Computed values

crystal & symmetry & theory & result \\
\hline
orthorhombic ZnIr3Ca3 & Cmcm & r2SCAN & average Bader volume of Ca 14.1 Å3; average Bader volume of Ir 30.0 Å3; average Bader volume of Zn 17.8 Å3 \\
orthorhombic TaAgK2Se4 & Fddd & r²SCAN+rVV10 & average Bader volume of K 22.7 Å3; average Bader volume of Ag 23.1 Å3; average Bader volume of Ta 15.6 Å3; average Bader volume of Se 38.5 Å3 \\
tetragonal Sn2NbTi5 & I4/mmm & r2SCAN & average Bader volume of Ti 13.8 Å3; average Bader volume of Nb 23.3 Å3; average Bader volume of Sn 26.4 Å3 \\
Ca2AuTe & Cmcm & r²SCAN+rVV10 & average Bader volume of Ca 14.8 Å3; average Bader volume of Au 37.6 Å3; average Bader volume of Te 47.4 Å3 \\
rhombohedral palladium monoselenide & R3m & r2SCAN & average Bader volume of Pd 16.8 Å3; average Bader volume of Se 21.7 Å3 \\
orthorhombic GaZn2Ba6 & Immm & r2SCAN & average Bader volume of Ba 40.0 Å3; average Bader volume of Zn 41.5 Å3; average Bader volume of Ga 59.0 Å3 \\
rhombohedral Cs2HfB2O6 & R-3m & r²SCAN+rVV10 & average Bader volume of Cs 30.4 Å3; average Bader volume of Hf 10.0 Å3; average Bader volume of B 1.7 Å3; average Bader volume of O 15.5 Å3 \\
La2MgNbO6 & P21/c & r2SCAN & average Bader volume of La 17.8 Å3; average Bader volume of Mg 4.5 Å3; average Bader volume of Nb 9.8 Å3; average Bader volume of O 13.1 Å3 \\
tetragonal Au2PtMg & I-4m2 & r2SCAN & average Bader volume of Mg 5.4 Å3; average Bader volume of Pt 20.9 Å3; average Bader volume of Au 20.0 Å3 \\
KLi2VCl6 & R-3 & r²SCAN+U+rVV10 & average Bader volume of K 21.5 Å3; average Bader volume of Li 3.5 Å3; average Bader volume of V 9.3 Å3; average Bader volume of Cl 30.5 Å3 \\
orthorhombic silver gallium diselenide & Pmn21 & r²SCAN+rVV10 & average Bader volume of Ag 23.1 Å3; average Bader volume of Ga 15.3 Å3; average Bader volume of Se 30.3 Å3 \\
rhombohedral AlCdSbPo & R3m & r²SCAN+rVV10 & average Bader volume of Cd 25.8 Å3; average Bader volume of Al 11.4 Å3; average Bader volume of Sb 48.8 Å3; average Bader volume of Po 45.8 Å3 \\